DFT results

Task: estimate the r2SCAN result for ordered Ga0.5Al0.5Ni [#225].
Answer: unit cell volume 188.8 Å³ and number of atoms in the cell 16

Q: What does r2SCAN+D3(BJ) give for SnPt2Se6 [C2/m]?
A: The unit cell volume is 420.3 Å³ and the number of atoms in the cell is 18.